## film of trirutile ZnSb2O6(100) on cubic GaN(110)
r2SCAN+rVV10 results
work of separation W_sep: 3.62 J/m²
shortest film–substrate distance: 1.83 Å
interfacial dipole shift: 1.49 eV